Simulation summary

Q: What does r2SCAN+U+rVV10 shifted to the HSE06 gap give for KCeVCl6 (P-31c)?
A: The refractive index at 589 nm (across c) is 1.67 and the refractive index at 589 nm (along c) is 1.63.

Task: estimate the r2SCAN, from the Fermi surface result for SrRh3As2 (Imma).
Answer: mean plasma frequency 2.47 eV

Q: What does r²SCAN give for BaSr3Zr4O12 (Pm)?
A: The electronic permittivity is 4.31, the ionic permittivity is 35.3, the refractive index is 2.08, the birefringence is 0.010, the reflectance below the gap is 0.122 and the electronic polarisability is 35.4 Å³ per formula unit.

Q: What does HSE12s+SOC give for the (101) surface plane of tetragonal SrGaAlS4 (strontium gallium aluminum sulfide) (P4/nbm, #125) (9.2 Å thin film)?
A: The surface ionization energy is 6.8 eV.

Task: estimate the r2SCAN+rVV10 result for Ba2CuAsP (Pmmn).
Answer: absorption of a small sphere in water (400 to 700 nm) 16 μm²/μm³ and absorption of a small sphere in water (700 to 1350 nm) 7.5 μm²/μm³

Q: What does r2SCAN shifted to the HSE06 gap give for monoclinic CaGdAgS3 (calcium gadolinium silver sulfide) (C2/m, #12)?
A: The theoretical onset above band gap is 0.87 eV, the onset of direct absorption at 10 per μm is 3.10 eV, the direct absorption at 589 nm is 0.034 per μm and the efficiency of an ideal solar cell 0.5 μm thick by direct absorption is 9.7 %.

Task: estimate the r²SCAN result for the (10-11) surface plane of PbSb2O6-type CaSb2O6 (O termination above O and Sb).
Answer: filled surface states above valence top 0.75 eV and tensile surface stress averaged over directions 1.0 N/m

Q: What does r²SCAN give for orthorhombic intermetallic Sc12Cu5In (Immm, #71)?
A: The resistivity times mean free path along worst axis is 69.6 ×10⁻¹⁶ Ω m².